Computed values

crystal, symmetry, case, theory, remark, E_f [eV]
ordered Mg₀.₂₅Cd₀.₇₅Se, Pmn2₁, "neutral Se vacancy defect, in the selenium-rich limit", r2SCAN+rVV10, -, 3.01
Sc-Pd-Ag compound Sc₂PdAg, Fm3̄m, "neutral antisite Sc on the Pd sublattice, 32-atom cell, chemical potentials of the pure elements", r²SCAN, -, 2.52
galena (lead(II) sulfide), Fm3̄m, "neutral Cu interstitial, 32-atom cell, Pb-rich growth conditions", WC, doubtful: it includes the strain energy of another functional's geometry, 1.33
PtNi5Al6, Cmmm, "neutral C interstitial, 36-atom cell, from the pure elements", r2SCAN+rVV10, -, 2.82
Sr₃SSe₂, P3̄m1, "neutral S interstitial, 24-atom cell, chemical potentials of the pure elements", PET-OMAD-S+D3(BJ) (machine-learned potential), -, 1.19
beta-MgMoO4, C2/m, "neutral O vacancy, site 8j at 0.14 0.36 0.61, O-rich", r²SCAN, -, 4.69
yttrium palladium sulfide (YPd₃S₄), Pm3̄n, "neutral Y vacancy defect, in the yttrium-rich limit", r²SCAN, -, 5.19
chalcopyrite GaAs₀.₅P₀.₅, I4̄2d, "neutral P vacancy defect, in the phosphorus-rich limit", r²SCAN, -, 3.86
Au-In-Bi compound AuInBi, P3m1, "neutral antisite Au on the Bi sublattice (next to 4 Au, 3 Bi and 3 In), 36-atom cell, chemical potentials of the pure elements", HSE06, doubtful: it includes the strain energy of another functional's geometry, 0.22
titanium gallium carbide (Ti₈GaC₄), I4/m, "neutral C interstitial, 26-atom cell, chemical potentials of the pure elements", PBEsol, -, -0.39
platinum gallium phosphide (Pt₅GaP), P4/mmm, "neutral Ga vacancy defect, 28-atom cell, chemical potentials of the pure elements", HSE06, doubtful: it includes the strain energy of another functional's geometry, 3.12
V2CSi, P63/mmc, "neutral Si vacancy, 32-atom cell, from the pure elements", optB86b-vdW, doubtful: it includes the strain energy of another functional's geometry, 1.80